Calculated properties

DFT-r2SCAN run on CsRbPtBi2 (Cmcm) finished: conventional cell volume (20 atoms) = 792.7 Å³
DFT-r2SCAN run on InSiPS2 (P222, orthorhombic) finished: conventional cell volume (80 atoms) = 2062 Å³, volume per atom = 25.78 Å³
rVV10 run on HfSeTe (Cm) finished: conventional cell volume (30 atoms) = 864.4 Å³
SevenNet-l3i5 (machine-learned potential) run on HfZrSi4 (F222, orthorhombic) finished: conventional cell volume = 393.4 Å³, number of formula units Z = 4
DFT-PBE run on Zn2Te3O8 (C2/c, monoclinic) finished: conventional cell volume (52 atoms) = 814.8 Å³
DFT-PBE run on marcasite iron disulphide (Pnnm, orthorhombic) finished: conventional cell volume (Z = 2) = 82.06 Å³
DFT-r2SCAN run on VCuAl (P4/nmm, tetragonal) finished: conventional cell volume = 79.39 Å³, number of atoms in the cell = 6
DFT-PBE run on Na2CdGe2Se6 (Cc, monoclinic) finished: conventional cell volume = 1280 Å³, number of atoms in the cell = 44